Calculated properties

Crystal & Symmetry & Method & Real dielectric function ε$_{1}$(633 nm) & Absorptive part ε$_{2}$ of the complex permittivity for 633 nm light \\
\hline
TaAu & P4/nmm & r2SCAN & 3.1 & 25 \\
La4NiPt2 & C2/m & r2SCAN & -0.93 & 16 \\
RhGeSe4 & C2/m & r2SCAN+rVV10 & 10 & 18 \\
CuAl & P-6m2 & r2SCAN & -10 & 36 \\